Pm-3m CsPbBr3(110) on I-43d Bi4Ge3O12(110); r2SCAN+rVV10 with HSE06 band edges; valence offset (film less substrate) 2.18 eV; conduction offset (film less substrate) -1.38 eV
tetragonal ZnSnP2 (100)/zinc-blende BeTe (100) heterojunction, coincidence cell 2; r2SCAN+rVV10 (remark: not checked against measurements); valence offset (film less substrate) 0.27 eV; conduction offset (film less substrate) -0.47 eV
rhombohedral NdAlO3 (10-14)/cubic KHgF3 (110) heterojunction; r2SCAN+rVV10 with HSE06 band edges (remark: 4f levels left out); valence offset (film less substrate) 0.75 eV; conduction offset (film less substrate) 4.26 eV
trigonal La2O2S (0001)/rhombohedral LiRhO2 (10-14) heterojunction; r2SCAN+rVV10 with HSE06 band edges; valence offset (film less substrate) -0.499 eV; conduction offset (film less substrate) 0.202 eV
antifluorite K2S (111)/cubic Rb2S (111) heterojunction; r2SCAN+rVV10 with HSE06 band edges; valence offset (film less substrate) -0.123 eV; conduction offset (film less substrate) 0.272 eV
tetragonal PdS (001)/rock-salt MgO (100) heterojunction; r2SCAN+rVV10 with HSE06 band edges; valence offset (film less substrate) 1.36 eV; conduction offset (film less substrate) -4.45 eV
Fm-3m BaF2(111) on P212121 BaSiO3(001); r2SCAN+rVV10 with HSE06 band edges; valence offset (film less substrate) -1.96 eV; conduction offset (film less substrate) 0.414 eV
rhombohedral Sr3P2O8 (01-12)/monoclinic HfS3 (001) heterojunction; r2SCAN+rVV10 with HSE06 band edges; valence offset (film less substrate) -0.45 eV; conduction offset (film less substrate) 5.15 eV